Computed values

LaW2Si2C in P4/mmm by PET-OMAD-S (machine-learned potential) → lowest optical phonon at the zone centre (negative if imaginary) 97.16 cm⁻¹
tetragonal BaO2 in I4/mmm, +1.5% uniaxial strain along [001] by r²SCAN+D3(BJ)-ATM → lowest optical phonon at the zone centre (negative if imaginary) 162.4 cm⁻¹, mean electronic relative permittivity 3.340, long-wavelength refractive index (mean over directions) 1.828, birefringence (extraordinary less ordinary index) 0.051; vs experimental value: unstrained BaO2 (I4/mmm): refractive index 1.85 (at 589 nm, greatest principal value)